{"formula": "HgCdS2", "sg": "Pmc2_1, orthorhombic", "xc": "r2SCAN+rVV10", "unit-cell volume [Å³]": 202.6, "number of formula units Z": 2}
{"formula": "ZnCdSnO3", "sg": "P-3m1, trigonal", "xc": "HSE06", "volume of the unit cell [Å³]": 154.6, "number of formula units Z": 2, "volume per atom [Å³]": 12.89}
{"formula": "Ruddlesden-Popper HfSr2O4", "sg": "I4/mmm, tetragonal", "xc": "SCAN", "cell volume V [Å³]": 210.5, "number of formula units Z": 2}
{"formula": "FeHfP", "sg": "Pnma, orthorhombic", "xc": "r2SCAN", "volume of the conventional unit cell [Å³]": 168.6, "number of atoms in the cell": 12, "volume per atom [Å³]": 14.05}
{"formula": "L12 TiPt3", "sg": "Pm-3m", "xc": "optB88-vdW", "unit cell volume [Å³]": 61.73, "number of atoms in the cell": 4}
{"formula": "orthorhombic iodine", "xc": "revTPSS", "unit cell volume (8 atoms) [Å³]": 363.9}
{"formula": "TiZr2HfN2", "sg": "Pm, monoclinic", "xc": "SevenNet-l3i5 (machine-learned potential)", "cell volume [Å³]": 91.33, "number of formula units Z": 1}
{"formula": "Li9NTe3", "sg": "Pm-3m, cubic", "xc": "r2SCAN", "unit-cell volume (Z = 1) [Å³]": 224.0}
{"formula": "TaTiMo2", "sg": "Fm-3m", "xc": "EAM (force field)", "unit cell volume (16 atoms) [Å³]": 264.0}
{"formula": "HfNI", "sg": "P21/m", "xc": "r2SCAN+D4", "cell volume V (Z = 4) [Å³]": 306.1}
{"formula": "Cd6HgS6Se", "sg": "R3m", "xc": "PBEsol", "conventional cell volume (hexagonal axes, Z = 3) [Å³]": 1061}
{"formula": "Co2RuFeZr2Sc2", "sg": "I4mm, tetragonal", "xc": "optB88-vdW", "volume of the conventional unit cell (16 atoms) [Å³]": 254.5, "volume per atom [Å³]": 15.90}